Computed values

| formula | space group | case | method | remark | result |
|---|---|---|---|---|---|
| KPbPO4 | Pnma, No. 62 | - | DFT-r2SCAN | - | mean net atomic charge of K from Bader analysis 0.87 e; mean net atomic charge of Pb from Bader analysis 1.50 e; mean net atomic charge of P from Bader analysis 3.84 e; mean net atomic charge of O from Bader analysis -1.55 e |
| Si0.54B0.23Ca0.18Al0.05O1.68 glass | - | - | DFT-r2SCAN | a learned potential made the glass | static relative permittivity ε_r 5.667 |
| HoY2Ag3S6 | C2/m, No. 12 | - | r2SCAN+rVV10 shifted to the HSE06 gap | - | RI (long-wavelength limit) 2.56; high-frequency dielectric constant 6.56; n(589 nm) 2.72; double refraction at long wavelengths 0.101; birefringence (λ = 589 nm) 0.138; reciprocal dispersive power 13 |
| AgLiCu2Br4 | I222 | on the lattice of KLiCu2Br4 | DFT-HSE06 | - | lowest zone-center optical phonon frequency (negative if imaginary) -44.72 1/cm |
| C15H10CsNO4 | P2_1, No. 4 | - | r2SCAN+rVV10 | - | single-crystal elastic constant C46 0.2 GPa |
| BaAgAmSe3 | Cmcm, No. 63 | - | DFT-HSE06 | - | calculated VBM–CBM gap 0.72 eV |
| TiNbSi2Sb2 | P4mm, No. 99 | - | DFT-r2SCAN | - | titanium electric field gradient (V_zz) -2.13 ×10²¹ V/m²; η of the EFG at Ti 0.00; absolute value of eQV_zz/h at the titanium nucleus 12.7 MHz; highest nuclear quadrupole resonance frequency of titanium 2.73 MHz; niobium electric field gradient (V_zz) -4.90 ×10²¹ V/m²; η of the EFG at Nb 0.00 |
| ZnBeSe2 | P-4m2, No. 115 | calculated at 300 K | DFT-r2SCAN | - | phonon thermal conductivity 22 W/(m K); lattice thermal conductivity without isotope scattering 25 W/(m K); phonon thermal conductivity κ_ph in grains of size 100 nm 11 W/(m K); phononic thermal diffusivity 12 mm²/s; constant-volume heat capacity 1.84 MJ/(m³ K); heat-capacity-weighted phonon–phonon linewidth in per cent of frequency 0.58 |
| 2H-WSe2 | - | Cl_Se | r2SCAN+rVV10 with HSE06 band edges | - | (+1/0) charge transition level above the VBM 1.21 eV; (+1/0) charge transition level below the CBM 0.29 eV |
| Cd2ZnS3 | Imm2, No. 44 | - | r2SCAN+rVV10 | - | V/N 23.0 A^3/atom |
| RhPdPtCu | P4mm, No. 99 | - | DFT-r2SCAN | - | magnetic polarization J 0.39 T; spin polarization ratio at the Fermi level -27 % |
| FeAlF6 | R-3, No. 148 | - | r2SCAN+U | - | convex hull distance ΔE_hull 13 meV atom⁻¹; density 3.51 g/cm^3 |
| (10-10)-oriented CdZn3B6O13 surface | R3m, No. 160 | - | DFT-r2SCAN | - | surface formation energy 1.18 J m⁻² |
| (10-10)-oriented Rb2AgCoCl6 surface | P-3m1, No. 164 | 5.9 Å thick | WC | - | calculated lowest direct bandgap 0.780 eV |
| P42/mbc PdSe(100) on Fd-3m Ge(111) | - | - | r2SCAN+rVV10 | - | interface separation energy 1.78 J m⁻²; shortest interatomic distance across the interface 2.42 Å; interface dipole 0.548 eV |
| SnVSbO6 | P-31c | 119Sn Mössbauer spectrum | DFT-r2SCAN | - | isomer shift (IS) at the Sn site relative to CaSnO3 or SnO2 0.09 mm/s; QS(Sn) 0.05 mm/s; tin electric field gradient (V_zz) -0.58 ×10²¹ V/m²; η of the EFG at Sn 0.06 |
| Bi2Ti4O11 | C2/c, No. 15 | V_O, 8f (0.18, 0.26, 0.72), growth conditions giving the lowest defect formation energy | r2SCAN with HSE06 band edges | further charges may be stable | E_form (E_F at midgap) -0.26 eV |
| BaPdF6 | R-3m, No. 166 | - | DFT-r2SCAN | - | K_0 57 GPa |
| RhGeO4 | I4_1md, No. 109 | - | DFT-r2SCAN | - | unscreened plasma frequency 0.95 eV; r.m.s. Fermi speed 1.55 ×10⁵ m/s; ρ_0λ product 109 ×10⁻¹⁶ Ω m²; minimum plasma frequency 0.70 eV; largest intraband plasma frequency 1.05 eV; ρ_0λ along the best axis 91.4 ×10⁻¹⁶ Ω m² |
| Sr3HfTi2O9 | P-3m1, No. 164 | - | DFT-HSE06 | - | calculated VBM–CBM gap 3.79 eV |
| monoclinic BaCO3 | P2_1/m, No. 11 | - | r2SCAN+SOC | - | spin splitting ΔE_VB 0.00 meV; valence-band spin-splitting constant 0.00 eV Å; conduction band spin-splitting energy 0.00 meV; spin-splitting strength α in the conduction band 0.00 eV Å |
| SiAsSe3 | R-3 | - | r2SCAN+rVV10 | - | shear modulus μ 10.5 GPa; elastic modulus 26.5 GPa; Poisson's ratio ν 0.26; density 4.37 g/cm^3; B 12.0 GPa; universal elastic anisotropy (A_U) 9.2 |
| Fm-3m Xe(100) on Pnnm RuSb2(101) | - | - | r2SCAN+rVV10 | - | interface separation energy 0.179 J m⁻²; shortest interatomic distance across the interface 3.90 Å; interface dipole -0.331 eV |
| NaPO3-I | - | - | DFT-HSE06 | - | calculated smallest direct band-gap energy E_g,dir 7.15 eV; calculated SOC-corrected band gap 7.15 eV |
| La2Se3 | P2_1/m, No. 11 | - | r2SCAN+rVV10 | - | electron density-of-states effective mass 0.60 m0; electron effective density of states (Nc) at 300 K 1.2e+19 per cm³; energy distance from the lowest conduction band to the next 0.68 eV; effective mass of a hole (m*_h) 0.96 m0; m_h* (DOS) 2.0 m0; N_V (300 K) 7.1e+19 per cm³ |
| AuN2Te | P-1, No. 2 | - | HSE06+SOC | - | thermopower S (undoped, T = 600 K) -99 uV/K; thermopower S (undoped, T = 900 K) -92 uV/K |
| Hf3P | P42/n | - | DFT-r2SCAN | - | bandwidth of hyperbolic dispersion 0.00 eV; CIE 1976 a,b chroma 4; CIELAB L* 78; CIELAB red–green component 0.00; CIE b* 4.3; minimum principal-axis plasma energy ħω_p,min 1.47 eV |
| barium magnesium tungstate (110) (Fm-3m)/indium phosphide (110) (F-43m) | - | - | r2SCAN+rVV10 with HSE06 band edges | - | band offset VBM(Ba2MgWO6) − VBM(InP) -2.43 eV; band offset CBM(Ba2MgWO6) − CBM(InP) 0.48 eV |
| Y4Zr3O12 | P1 | - | DFT-r2SCAN | - | highest linear electro-optical (Pockels) coefficient 3.34 pm/V; max. electro-optic FOM (n³r) 29.9 pm/V; maximum n³r/ε with ε along the applied field 1.26 pm/V |
| In4N3As | Pm | - | DFT-PBEsol | - | lowest zone-center optical phonon frequency (negative if imaginary) 46.13 1/cm |
| Ag3AuSe2 | I4_132, No. 214 | - | DFT-r2SCAN | - | hole polaron coupling constant α 0.94; dimensionless Fröhlich coupling strength for conduction electrons 0.41 |
| VMo5 | Cmmm, No. 65 | - | DFT-r2SCAN | - | shear modulus μ 117 GPa; elastic modulus 307 GPa |